Calculated properties

orthorhombic TiGe2 (111) contact to orthorhombic FeP2 (010); r2SCAN+rVV10 with HSE06 band edges (remark: this method failed a lab check: a barrier's change between two metals on one substrate); electron Schottky barrier: 0.340 eV; hole Schottky barrier: 1.27 eV
Rb2HgSnTe4 [I-42m, tetragonal]; HSEsol; ΔEf: -0.67 eV per atom
TiRhCu2 [P4/nmm, tetragonal]; DFT-HSE06; density of electronic states g(E) within roughly 0.2 eV on either side of the Fermi level: 0.445 states/eV per atom
CaLaRu4Ge4 [P4/mmm, tetragonal], fixed CaLaCo4Ge4 cell; DFT-r2SCAN; density of electronic states g(E) within roughly 0.2 eV on either side of the Fermi level: 0.639 states/eV per atom
Mg3Hf3NiPd5 [Cmm2, orthorhombic], at 4 gigapascals; optB88-vdW; density of electronic states g(E) within roughly 0.4 eV on either side of the Fermi level: 0.604 states/eV per atom
NiMn2Te3 [P21/m, monoclinic]; r2SCAN+rVV10; maximum spin moment within an atomic sphere: 4.06 μ_B
(102) Al4CON2 surface [I-42m, tetragonal], Al4CON2-terminated, with Al4CON2 beneath, from the bulk band edges; DFT-r2SCAN; surface electron affinity (EA): 3.14 eV
ZrSi2 on CdSe(0001); r2SCAN with HSE06 band edges (remark: this method failed a lab check: a barrier's change between two contacts on one III–V crystal; this method failed a lab check: a barrier's change between two nitrides or other such compounds on Si or Ge); electron Schottky barrier: -0.397 eV; hole Schottky barrier: 1.81 eV